Ni$_{2}$BiBP$_{2}$O$_{10}$ (P2$_{1}$/m, No. 11) by r²SCAN+U → bandgap pressure coefficient α$_{P}$ 12.1 meV/GPa, computed volumetric deformation potential of the energy gap -1.46 eV, computed derivative of the smallest direct gap with respect to ln V -1.58 eV, d ln μ/d ln V of the magnetic moment μ 0.00, K 121 GPa
Ni$_{2}$Rh$_{5}$ (I4/mmm, No. 139), neutral V$_{\mathrm{Rh}}$ defect (site 3 of 3), 35-atom supercell, Ni-rich conditions by r²SCAN (remark: doubtful) → formation energy E$_{f}$ 1.72 eV
Al$_{2}$CaS$_{4}$ (Pnma, No. 62) by r²SCAN → F$_{vib}$ including zero-point energy at 50 K 47 meV/atom, F$_{vib}$ including zero-point energy at 100 K 45 meV/atom, F$_{vib}$ including zero-point energy at 200 K 33 meV/atom, F$_{vib}$ including zero-point energy at 298 K 12 meV/atom, F$_{vib}$ including zero-point energy at 600 K -92 meV/atom, F$_{vib}$ including zero-point energy at 1000 K -289 meV/atom
RhPt$_{3}$O$_{5}$ (P1, No. 1) by r²SCAN → net magnetic moment μ 0.00 μB/atom
Cs$_{2}$SiH$_{6}$ (P$\bar{3}$m1, No. 164) by r²SCAN → E$_{hull}$ 26 meV/atom, cohesive energy (E$_{coh}$) 2.49 eV per atom, D$_{calc}$ 3.45 g/cc
ordered Mg$_{0.75}$Zn$_{0.25}$S (P$\bar{4}$3m, No. 215), V$_{\mathrm{Mg}}$ defect by r²SCAN with HSE06 band edges (remark: further charges may be stable) → (3+/2+) triple donor level above the valence band 0.12 eV, (3+/2+) triple donor level below the conduction band 3.98 eV, (2+/0) transition level above the valence band 1.09 eV, (2+/0) transition level below the conduction band 3.01 eV, (−/2−) double acceptor level above the valence band 2.27 eV, (−/2−) double acceptor level below the conduction band 1.83 eV
Zn$_{3}$Au (I4/mmm, No. 139) by PBEsol → E$_{form}$ -0.15 eV per atom [observed: Zn3Au (Pm-3n): formation enthalpy -93.8 kJ/mol (298 K)]
C$_{3}$H$_{6}$O$_{2}$ (P2$_{1}$/c, No. 14) by r²SCAN+rVV10 → E$_{hull}$ 90 meV/atom, cohesive energy (E$_{coh}$) 4.44 eV per atom, D$_{calc}$ 1.36 g/cc